First-principles data

According to r²SCAN+D4, WSBr4 in I4 has a magnetic moment of 0.00 μB/formula unit. According to DFT (LDA), Ba5Hf12N18 in P-31m has a net magnetic moment of 0.00 μB per formula unit. According to r²SCAN+rVV10, NbCoAs2 in Pnma has a magnetic moment of 0.15 μB/formula unit. According to DFT-r2SCAN, orthorhombic MgBa3O4 in Amm2, no. 38 has a total spin moment per formula unit of 0.00 μB. According to DFT-r2SCAN, hexagonal SnPt2Th in P6_3/mmc, no. 194 has a total magnetic moment per formula unit of 0.00 μB. According to r²SCAN+rVV10, GdBi6Ge5SbTe14 in Cm (remark: the magnetic order is undecided) has a net moment per formula unit of 7.00 μB. According to DFT (LDA), tetragonal Sn2Fe2Y in I4/mmm, no. 139 (remark: another spin order may be lower) has a net magnetic moment of 4.90 μB/formula unit. At the DFT-r2SCAN level, BaCa2O3 in Cmcm shows a total magnetic moment of 0.00 μB/formula unit. At the BLYP level, trigonal Cu5MgO6 in P3m1, no. 156 shows a net moment of 0.09 μB/formula unit. At the AM05 level, monoclinic HfMn2GeN4 in Cm, no. 8 (remark: not the ground state) shows a net moment of 10.00 μB/formula unit. At the DFT-r2SCAN level, trigonal ZrMgN2 in P3m1, no. 156 shows a total magnetic moment per formula unit of 0.00 μB. According to DFT-r2SCAN, monoclinic PtV2Mn3C2 in Cm, no. 8 (remark: doubtful; another spin order may be lower) has a net moment of 5.68 μB/formula unit. At the DFT-r2SCAN level, tetragonal Li5SbSe in P4/mmm, no. 123 shows a magnetic moment of 0.00 μB/formula unit. At the DFT-r2SCAN level, Co2Pt5Ni5 in C2/m shows a total spin moment of 10.03 μB per formula unit. At the DFT-r2SCAN level, cubic Pd2As in Fm-3m, no. 225 shows a total magnetic moment per formula unit of 0.00 μB. At the DFT-r2SCAN level, cubic AuCs4Cl3 in Pm-3m, no. 221 shows a net moment of 0.00 μB/formula unit. According to DFT-HSE06, tetragonal ZnO in P4_2/mnm, no. 136 has a total magnetic moment of 0.00 μB per formula unit. According to DFT-r2SCAN, triclinic AlGa3O6 in P-1, no. 2 has a total spin moment per formula unit of 0.00 μB. At the DFT-r2SCAN level, Ca3Ga3As4 in P21/m shows a magnetic moment per formula unit of 0.00 μB. According to DFT-r2SCAN, Li2SiS3 in P42/mnm has a magnetic moment per formula unit of 0.00 μB. According to DFT-r2SCAN, Bi2ZnO5 in Pbca has a total magnetic moment per formula unit of 0.00 μB. At the vdW-DF-cx level, Ho4Cd in I4/mmm (remark: 4f moments left out) shows a total spin moment of 0.00 μB/formula unit. According to DFT-r2SCAN, orthorhombic Al3Ba in Cmcm, no. 63 has a magnetic moment per formula unit of 0.00 μB. At the r²SCAN+rVV10 level, cubic V2MnTe4 in Fd-3m, no. 227 shows a magnetic moment of 9.00 μB/formula unit.